Simulation summary

PET-MAD-S 1.6 (machine-learned potential) predicts that N3TaZr (space group Pnma) has a unit cell volume of 213.4 Å³ and a number of formula units Z of 4. r2SCAN meta-GGA predicts that Al2MoV5 (space group P-4m2) has a unit cell volume (8 atoms) of 111.6 Å³. PET-OMat-S (machine-learned potential) gives NaNbS2 (space group P-6m2) a unit cell volume (4 atoms) of 73.20 Å³ and a volume per atom of 18.30 Å³. r2SCAN+D3(BJ) gives tetrabromogermane (space group I-42m) a unit cell volume of 347.6 Å³ and a number of formula units Z of 2. r2SCAN meta-GGA predicts that CsCl-type BePd has a unit cell volume of 22.42 Å³, a number of atoms in the cell of 2 and a volume per atom of 11.21 Å³. r2SCAN meta-GGA predicts that BiOPb4Sb (space group I4mm) has a unit cell volume (14 atoms) of 410.5 Å³ and a volume per atom of 29.32 Å³. SCAN+rVV10 gives Al4As4HgSe (space group R3m) a unit cell volume (hexagonal axes) of 710.0 Å³ and a number of atoms in the cell of 30. DFT-LDA predicts that AuMgZn2 (space group I4/mmm) has a unit cell volume (8 atoms) of 119.2 Å³. r2SCAN+rVV10 predicts that zinc hexathiohypodiphosphate (space group C2/m) has a unit cell volume (20 atoms) of 395.0 Å³ and a volume per atom of 19.75 Å³. rev-vdW-DF2 gives cerussite (PbCO3) (space group Pnma) a unit cell volume of 271.4 Å³ and a number of atoms in the cell of 20. r2SCAN meta-GGA gives Bi2NiRuTi2 (space group I-42d) a unit cell volume (24 atoms) of 464.8 Å³. DFT (PBE) predicts that C2SiTi (space group P3m1) has a unit cell volume (Z = 1) of 47.16 Å³ and a volume per atom of 11.79 Å³. EAM (force field) gives AlCu (space group P2/m) (remark: doubtful: it relaxed to a cell whose proportions differ from the given one's by over 8%) a unit cell volume (6 atoms) of 87.04 Å³ and a volume per atom of 14.51 Å³. DFT (PBEsol) gives dihafnium nitride (space group I4_1/amd) a unit cell volume (12 atoms) of 183.1 Å³. HSE06 hybrid DFT gives orthorhombic thulium orthoferrite a unit cell volume of 218.2 Å³, a number of atoms in the cell of 20 and a volume per atom of 10.91 Å³. r2SCAN meta-GGA predicts that germanium disulphide (space group I-42d) has a unit cell volume of 290.8 Å³ and a number of formula units Z of 4. DFT (PBE) predicts that CsInS4Sn (space group P2_1/m) has a unit cell volume of 425.7 Å³, a number of atoms in the cell of 14 and a volume per atom of 30.41 Å³. PBE+U gives TlMnZr2F11 (space group C2/m) a unit cell volume (Z = 2) of 507.9 Å³ and a volume per atom of 16.93 Å³. r2SCAN meta-GGA gives Li2InAlTe4 (space group I-4) a unit cell volume (16 atoms) of 508.0 Å³. r2SCAN meta-GGA gives Au2O5Ru (space group P2_1/c) a unit cell volume (Z = 4) of 389.8 Å³ and a volume per atom of 12.18 Å³. SevenNet-l3i5 (machine-learned potential) gives BiSbTa10 (space group C2/m) (remark: doubtful: it relaxed to a cell whose proportions differ from the given one's by over 8%) a unit cell volume of 454.9 Å³ and a number of atoms in the cell of 24. DFT (PBEsol) gives gallium antimonate (space group C2/m) a unit cell volume of 301.4 Å³, a number of atoms in the cell of 24 and a volume per atom of 12.56 Å³. r2SCAN meta-GGA gives Mo2N11NaSc2Ti6 (space group R-3m) a unit cell volume (hexagonal axes, 66 atoms) of 662.6 Å³ and a volume per atom of 10.04 Å³. r2SCAN meta-GGA gives Mg6Cu16Si7-type Ge7Hf6Ni16 a unit cell volume (116 atoms) of 1523 Å³.